[MACE-MPA-0+D3(BJ) (machine-learned potential)] CuAu-ordered InCuSe2: cell volume V = 97.48 Å³, number of formula units Z = 1, volume per atom = 24.37 Å³